Na3H3Se2S in P3m1, no. 156 by r²SCAN+rVV10 => magnetic moment per formula unit 0.00 μB
SrSnO in P21/m, no. 11 by r²SCAN => magnetic moment per formula unit 0.00 μB
cinnabar-type mercury(II) selenide by r²SCAN+rVV10 => magnetic moment per formula unit 0.00 μB
RbCoS2 in C2/c by r²SCAN => magnetic moment per formula unit 0.50 μB